DFT results

r2SCAN+U predicts that Br4 V1 [P-43m] has a net magnetization of 0.00 μ_B/atom.
r2SCAN+rVV10 predicts that Cl4 Co1 Cs1 [P21/c] has a net magnetization of 0.00 μ_B/atom.
r2SCAN gives Bi1 Cs1 F6 Pb1 [P3m1] a net magnetization of 0.00 μ_B/atom.
PBEsol predicts that Rh1 Sn1 Sr1 [Pnma] has a net magnetization of 0.00 μ_B/atom.